Formula & Space group & Functional & Result \\
\hline
InCu5Sn2 & Pmm2 & SevenNet-l3i5 (machine-learned potential) & unit cell volume (8 atoms) 132.7 Å³ \\
K4Sb2Br3Cl9 & P-1 & HSEsol & unit cell volume 1127 Å³; number of formula units Z 2 \\
β-CuBr & P63mc & GFN1-xTB (tight binding) & unit cell volume (4 atoms) 98.13 Å³ \\
bismuth niobium sulfide (BiNb$_2$S$_4$) & R$\bar{3}$m & optB88-vdW & unit cell volume (hexagonal axes, Z = 3) 439.3 Å³ \\
rubidium silver arsenide (Rb$_3$Ag$_3$As$_2$) & R$\bar{3}$m & DFT (LDA) & unit cell volume (hexagonal axes) 655.6 Å³; number of formula units Z 3 \\
calcium gold oxide (CaAuO$_2$) & C2/m & DFT-r2SCAN & unit cell volume 225.9 Å³; number of formula units Z 4 \\
MgGa$_2$S$_3$Se & P1 & r2SCAN+rVV10 & unit cell volume 158.5 Å³; number of atoms in the cell 7 \\
cubic rubidium borohydride & F$\bar{4}$3m & DFT-r2SCAN & unit cell volume (24 atoms) 331.3 Å³; volume per atom 13.80 Å³ \\
cubic spinel cadmium indate & - & PW91 & unit cell volume (56 atoms) 810.7 Å³ \\
Ba$_2$Pb$_2$SbSe$_2$Br & I4/mmm & PET-OMAD-S (machine-learned potential) & unit cell volume 555.6 Å³; number of formula units Z 2 \\
double perovskite Cs$_2$CuSbCl$_6$ & - & r2SCAN+U+rVV10 & unit cell volume 1104 Å³; number of formula units Z 4 \\
intermetallic Ni$_6$ZnGa$_3$ & P2$_1$/m & DFT-r2SCAN & unit cell volume (20 atoms) 230.2 Å³; volume per atom 11.51 Å³ \\
BaRuGeO & P4/nmm & r2SCAN+rVV10 & unit cell volume 151.8 Å³; number of formula units Z 2 \\
intermetallic HfNb$_{11}$ & Cmmm & DFT-r2SCAN & unit cell volume (24 atoms) 440.5 Å³ \\
ordered Hg$_{0.125}$Zn$_{0.875}$Te & F$\bar{4}$3m & DFT-HSE06 & unit cell volume (64 atoms) 1905 Å³ \\
In3P2As & P3m1 & DFT (LDA) & unit cell volume 153.4 Å³; number of atoms in the cell 6; volume per atom 25.57 Å³ \\
strontium cobalt oxide (Sr$_3$Co$_2$O$_7$) & Ccce & DFT-r2SCAN & unit cell volume 576.5 Å³; number of atoms in the cell 48 \\
C$_{15}$H$_9$Br$_3$N$_2$O$_4$S & P$\bar{1}$ & r2SCAN+rVV10 & unit cell volume (Z = 2) 799.7 Å³ \\
AcSiBr & R$\bar{3}$m & r2SCAN+rVV10 & unit cell volume (hexagonal axes, Z = 6) 538.9 Å³ \\
intermetallic IrNi$_3$Cu$_2$Al$_4$ & P3m1 & DFT-PBEsol & unit cell volume (Z = 1) 135.1 Å³ \\
Sr2ZrSnO6 & P4/mbm & DFT-PBE & unit cell volume (Z = 2) 278.8 Å³; volume per atom 13.94 Å³ \\
lithium magnesium telluride (Li$_6$MgTe$_4$) & P4$_2$/nmc & r2SCAN+rVV10 & unit cell volume (Z = 2) 551.8 Å³ \\
scandium zirconium nitride (Sc$_3$ZrN$_4$) & Cmmm & DFT-r2SCAN & unit cell volume (Z = 2) 184.5 Å³; volume per atom 11.53 Å³ \\
cesium sodium thorium antimonide (CsNaTh$_5$Sb$_6$) & R3m & r2SCAN+rVV10 & unit cell volume (hexagonal axes) 1355 Å³; number of atoms in the cell 39; volume per atom 34.74 Å³ \\